Calculated properties

Q: What does GGA-PBEsol give for YAgS2 [P-421m, #113]?
A: The electron band mass is 0.46 mₑ.